First-principles data

According to GGA-PBEsol, CrMnPt6 (No. 123) (+2% isotropic strain within the (110) plane) (remark: doubtful) has a ΔE vs. the undeformed cell of 15.32 meV per atom.
According to r²SCAN, GeGa2O4 (No. 40) (+1% isotropic strain within the (010) plane) has a ΔE vs. the undeformed cell of 1.350 meV per atom and a mean in-plane stress (negative in compression) of 1.467 GPa.
According to PET-OMat-S (machine-learned potential), GeSi5 (No. 119) (-3% [110] uniaxial strain) has a ΔE vs. the undeformed cell of 6.485 meV per atom and a uniaxial stress (+ tensile, − compressive) of -3.261 GPa.
At the r²SCAN level, Be3N2 (P63/mmc) (+2.4% biaxial strain in the (0001) plane) shows a ΔE vs. the undeformed cell of 13.76 meV per atom and a mean in-plane stress (negative in compression) of 12.89 GPa.
According to r²SCAN, Li2MgCdBiSb (No. 25) (applied [001]–[100] shear of +3.6%) has a ΔE vs. the undeformed cell of 2.952 meV per atom and a tangential stress of 1.031 GPa.
At the r2SCAN+rVV10 level, CaMg5Se6 (No. 12) (-1% isotropic strain within the (100) plane) shows a ΔE vs. the undeformed cell of 1.853 meV per atom and a mean in-plane stress (negative in compression) of -1.421 GPa.
According to PET-OMat-S (machine-learned potential), Mg3Hg2STe4 (No. 160) (+3% [1-100] uniaxial strain) has a ΔE vs. the undeformed cell of 3.509 meV per atom and a uniaxial stress (+ tensile, − compressive) of 1.131 GPa.
According to PET-MAD-S 1.6 (machine-learned potential), Hf2ZrGa3Al6 (Fmmm) (-0.8% biaxial strain in the (001) plane) has a ΔE vs. the undeformed cell of 1.993 meV per atom and a mean in-plane stress (negative in compression) of -2.357 GPa.
According to GGA-PBEsol, MgCdZn2S4 (No. 111) (+2% isotropic strain within the (001) plane) has a ΔE vs. the undeformed cell of 3.474 meV per atom and a mean in-plane stress (negative in compression) of 1.280 GPa.
According to MACE-MPA-0 (machine-learned potential), HfZrV10 (C2/m) (-1.6% biaxial strain in the (001) plane) has a ΔE vs. the undeformed cell of 3.521 meV per atom and a mean in-plane stress (negative in compression) of -2.366 GPa.
At the BEEF-vdW level, spinel CdAl2O4 (applied [110]–[001] shear of +4.5%) shows a ΔE vs. the undeformed cell of 7.042 meV per atom and a tangential stress of 4.578 GPa.
At the PBEsol+D3 level, CdMg4S4Se (No. 119) (-4.5% isotropic strain within the (110) plane) shows a ΔE vs. the undeformed cell of 16.02 meV per atom and a mean in-plane stress (negative in compression) of -2.585 GPa.
At the r²SCAN level, cubic CsPbCl3 (+3% uniaxial deformation along [110], cell otherwise fixed) shows a ΔE vs. the undeformed cell of 3.261 meV per atom and a uniaxial stress (+ tensile, − compressive) of 1.081 GPa.
At the GGA-PBEsol level, CsInBr3 (No. 44) (-1.5% isotropic strain within the (001) plane) shows a ΔE vs. the undeformed cell of 1.203 meV per atom and a mean in-plane stress (negative in compression) of -0.310 GPa.
At the PET-MAD-S 1.6 (machine-learned potential) level, YPt3P (No. 99) (-3% isotropic strain within the (001) plane) shows a ΔE vs. the undeformed cell of 22.73 meV per atom and a mean in-plane stress (negative in compression) of -7.530 GPa.
According to GGA-PBEsol, La2Mo4O15 (No. 14) (+1% biaxial strain in (001), no Poisson relaxation) has a ΔE vs. the undeformed cell of 1.151 meV per atom and a mean in-plane stress (negative in compression) of 1.224 GPa.